Computed values

crystal & symmetry & case & method & result \\
\hline
Na2AgSbS4 & I-4 & - & PBEsol, harmonic & lowest optical phonon at Γ (negative if imaginary) by PBEsol 38 cm⁻¹; highest phonon at Γ without the LO shift by PBEsol 357 cm⁻¹; lowest phonon among the waves that double the cell (negative if imaginary) by PBEsol -12 cm⁻¹; most imaginary phonon (negative, or 0 if there is none) by PBEsol -18 cm⁻¹; top of the phonon spectrum by PBEsol 374 cm⁻¹ \\
Zr3Nb2Si3C & P63/mcm, hexagonal & - & PBEsol, harmonic & lowest optical phonon at Γ (negative if imaginary) by PBEsol 137 cm⁻¹; highest phonon at Γ without the LO shift by PBEsol 666 cm⁻¹; lowest phonon among the waves that double the cell (negative if imaginary) by PBEsol 89 cm⁻¹; most imaginary phonon (negative, or 0 if there is none) by PBEsol 0 cm⁻¹; top of the phonon spectrum by PBEsol 673 cm⁻¹; mean phonon frequency by PBEsol 272 cm⁻¹ \\
Li2PtSb & F-43m, cubic & element: Sb & PBEsol, harmonic & lowest optical phonon at Γ (negative if imaginary) by PBEsol 122 cm⁻¹; highest phonon at Γ without the LO shift by PBEsol 371 cm⁻¹; lowest phonon among the waves that double the cell (negative if imaginary) by PBEsol 37 cm⁻¹; most imaginary phonon (negative, or 0 if there is none) by PBEsol 0 cm⁻¹; top of the phonon spectrum by PBEsol 392 cm⁻¹; mean phonon frequency by PBEsol 213 cm⁻¹ \\
LiTlPo & Pnma, orthorhombic & - & PBEsol, harmonic & lowest optical phonon at Γ (negative if imaginary) by PBEsol 20 cm⁻¹; highest phonon at Γ without the LO shift by PBEsol 285 cm⁻¹; lowest phonon among the waves that double the cell (negative if imaginary) by PBEsol 16 cm⁻¹; most imaginary phonon (negative, or 0 if there is none) by PBEsol 0 cm⁻¹; top of the phonon spectrum by PBEsol 290 cm⁻¹; mean phonon frequency by PBEsol 116 cm⁻¹ \\